* amorphous Sb54Te46: r²SCAN+rVV10 (remark: a learned potential made the glass) density 5.961 g/cm^3, E-modulus 23.584 GPa, mean coordination number (MCN) 2.760, average bond distance 2.906 Å, E_form 0.031 eV atom⁻¹
* Ge44Te30Sb20Se6 glass: r²SCAN+rVV10 (remark: a learned potential made the glass) density 5.53 g/cm^3
* LaMnOTe2 (C2/m): r²SCAN density 6.60 g/cm^3
* Hf3TaO (Pm-3m): r²SCAN density 13.93 g/cm^3, energy above the lowest-energy combination of other phases 94 meV atom⁻¹, crystal binding energy relative to isolated atoms 7.06 eV atom⁻¹, N(EF) 0.43 per eV per atom
* Mg2S2Cl3 (P-1): r²SCAN density 1.94 g/cm^3, energy above the lowest-energy combination of other phases 80 meV atom⁻¹, crystal binding energy relative to isolated atoms 3.44 eV atom⁻¹
* Ir5Be6Ga (Immm): r²SCAN density 13.81 g/cm^3, energy above the lowest-energy combination of other phases -27 meV atom⁻¹, crystal binding energy relative to isolated atoms 5.72 eV atom⁻¹, N(EF) 0.16 per eV per atom
* BaMg2Ga4Al (R-3m): r²SCAN (remark: elastically unstable) density 4.51 g/cm^3
* Ca2Ni4AlSn3 (P-4m2): r²SCAN density 6.13 g/cm^3